{"compound": "yttrium silver silicide (YAgSi)", "space_group": "No. 62", "method": "r2SCAN meta-GGA", "total solar absorptance of an opaque surface [%]": 49, "T_lum (film thickness 10 nm) [%]": 21, "hyperbolic bandwidth [eV]": 0.00, "average interband contribution to Im(ε) in the 800–2500 nm range": 19}
{"compound": "CuAuF4", "space_group": "I4/mcm", "method": "r2SCAN meta-GGA", "total solar absorptance of an opaque surface [%]": 81, "T_lum (film thickness 10 nm) [%]": 88, "hyperbolic bandwidth [eV]": 0.00, "average interband contribution to Im(ε) in the 800–2500 nm range": 6.2}